First-principles data

Calculations on Nb2N3 (space group P-4m2, #115) with r2SCAN yield a net magnetic moment of 0.00 μB/formula unit.